crystal & symmetry & functional & result \\
\hline
åkermanite-type MnBa$_2$Ge$_2$O$_7$(101) surface & - & r2SCAN+U & surface energy 0.80 J/m² \\
Na3ScAl2Se6 & C2/m & r²SCAN & nearest neighbours (Al–Se) 2.59 Å; nearest neighbours (Sc–Se) 2.71 Å; nearest neighbours (Na–Se) 2.91 Å \\